compound; symmetry; theory; result
orthorhombic Al16Ti7OsO40; Pmm2; HSE06; cell volume (Z = 1) 650.2 Å³
orthorhombic CsIn2SbAs; Pmmn; r2SCAN+rVV10; "cell volume (10 atoms) 337.8 Å³; volume per atom 33.78 Å³"
hexagonal CuAg5; P-62m; r²SCAN; "cell volume 98.46 Å³; number of formula units Z 1"
tetragonal Al2GeTe; I-42d; r²SCAN; "cell volume 428.0 Å³; number of formula units Z 4"
monoclinic InGa4As3Sb2; Cm; SevenNet-0 (machine-learned potential); "cell volume 545.2 Å³; number of atoms in the cell 20"
trigonal HfZrVO6; P3m1; GGA-PBEsol; "cell volume (9 atoms) 90.20 Å³; volume per atom 10.02 Å³"
Ca5Y2Te7; I4/mmm; r2SCAN+rVV10; "cell volume 863.2 Å³; number of formula units Z 2; volume per atom 30.83 Å³"
trigonal Ba2SrCd2; P-3m1; MACE-MPA-0 (machine-learned potential); "cell volume 217.1 Å³; number of atoms in the cell 5"
rhombohedral ScInSe3; R3m; r2SCAN+rVV10; "cell volume (hexagonal axes, 15 atoms) 396.8 Å³; volume per atom 26.45 Å³"
tetragonal Ca4BiTeSBr; I-4m2; MS1; "cell volume 487.8 Å³; number of atoms in the cell 16; volume per atom 30.49 Å³"
BaSnO3; C2/c; r²SCAN; "cell volume (Z = 8) 668.5 Å³; volume per atom 16.71 Å³"
monoclinic ScGa3O6; Cm; PET-OMat-S (machine-learned potential); "cell volume (Z = 2) 221.7 Å³; volume per atom 11.09 Å³"
monoclinic SnSiO4; P2_1; GGA-PBE; "cell volume 224.5 Å³; number of formula units Z 2"
orthorhombic SnGe; Fmmm; CHGNet 0.3.0 (machine-learned potential); "cell volume 402.9 Å³; number of formula units Z 8"
monoclinic Ti3SnO8; Pm; B3LYP; "cell volume 147.1 Å³; number of atoms in the cell 12; volume per atom 12.26 Å³"
cubic Cs2AgYBr6; Fm-3m; GGA-PBE; cell volume (Z = 4) 1427 Å³
orthorhombic Ni8Ge3Si; Pmm2; GGA-PBEsol; cell volume (12 atoms) 134.8 Å³
LaPt2H2; P6/mmm; r²SCAN; "cell volume 70.70 Å³; number of formula units Z 1"
Zr2Co; I4/mcm; r²SCAN; cell volume (Z = 4) 223.4 Å³
BaSrCaLaTe4; P2/m; GGA-PBEsol; "cell volume 278.8 Å³; number of atoms in the cell 8"
La3Fe4O12; Pmm2; r2SCAN+U; cell volume (19 atoms) 228.2 Å³
rhombohedral Cu3C; R-3c; GGA-PBEsol; "cell volume (hexagonal axes, Z = 6) 262.3 Å³; volume per atom 10.93 Å³"
tetragonal Al8Pb; I4/mmm; r²SCAN; "cell volume 321.6 Å³; number of atoms in the cell 18"
TiMoRu; P4/nmm; SevenNet-l3i5 (machine-learned potential); "cell volume (Z = 2) 91.07 Å³; volume per atom 15.18 Å³"